Simulation summary

We ran AM05 on Al3NiCo4 (P4mm, #99) (remark: another spin order may be lower) and found that its net magnetic moment is 4.77 μB per formula unit.
We ran PBE on ZnMn3 (Pm-3n, #223) and found that its net magnetic moment is 0.00 μB per formula unit.
When TlCuGe2P4 (I-4, #82) is calculated with r2SCAN, the net magnetic moment is 0.00 μB per formula unit.
When YSbSiO6 (P312) is calculated with HSE06, the net magnetic moment is 0.00 μB per formula unit.